First-principles data

r²SCAN run on L12 MgAg3 finished: conventional cell volume = 69.83 Å³, number of atoms in the cell = 4
PBE+SOC run on ordered CaS0.5Se0.5 (#187) finished: conventional cell volume = 121.4 Å³, number of atoms in the cell = 4
r²SCAN run on Y2PdSi2 (C2/m) finished: conventional cell volume = 399.6 Å³, number of atoms in the cell = 20
AM05 run on ScHfPtZn (#99) finished: conventional cell volume (Z = 1) = 70.05 Å³